Computed values

- ScInO$_{3}$ (space group Pna2$_{1}$): PBE unit cell volume (20 atoms) 244.2 Å³, volume per atom 12.21 Å³
- wurtzite AlAs (space group P63mc): PET-OMAD-S (machine-learned potential) cell volume (Z = 2) 91.57 Å³
- Sr$_{4}$FeO$_{6}$ (space group R-3c): r2SCAN unit cell volume (hexagonal axes) 959.0 Å³, number of atoms in the cell 66
- OsSe$_{2}$ (space group Pa-3): r2SCAN unit cell volume (12 atoms) 213.8 Å³
- CdZn$_{3}$Se$_{4}$ (space group R3m): r2SCAN cell volume (hexagonal axes) 580.1 Å³, number of formula units Z 3
- Mg26SiSe27 (space group F-43m): HSEsol unit cell volume (216 atoms) 5620 Å³
- Ba$_{5}$Co$_{5}$O$_{14}$ (space group C2): r2SCAN+U volume of the conventional unit cell (Z = 2) 660.5 Å³
- NaMnInBr$_{4}$ (space group P2$_{1}$/m): r2SCAN+U+rVV10 unit cell volume (14 atoms) 430.6 Å³